Q: What does Meep, on r²SCAN+U with the gap of HSE06 give for Cu3Co2AlO6 in P-3m1 (gap: HSE06, wavelength: 248, period: 100, width: 27, height: 150)?
A: The extinction ratio of the wire-grid polariser at a wavelength of 248 nm is 47.4 dB and the transmittance of the wire-grid polariser at a wavelength of 248 nm is 50 %.

Q: What does Meep, on r²SCAN with the gap of HSE06 give for Gd2(CN2)NBr in Cmmm?
A: The extinction ratio of the wire-grid polariser at a wavelength of 248 nm is 18.0 dB and the transmittance of the wire-grid polariser at a wavelength of 248 nm is 55 %.

Task: estimate the Meep, on r²SCAN+U with the gap of HSE06 result for pseudobrookite-type CoTi2O5.
Answer: extinction ratio of the wire-grid polariser at a wavelength of 248 nm 21.3 dB and transmittance of the wire-grid polariser at a wavelength of 248 nm 51 %

Q: What does Meep, on r²SCAN give for Sr3AlO in Pm-3m?
A: The extinction ratio of the wire-grid polariser at a wavelength of 248 nm is 11.6 dB and the transmittance of the wire-grid polariser at a wavelength of 248 nm is 37 %.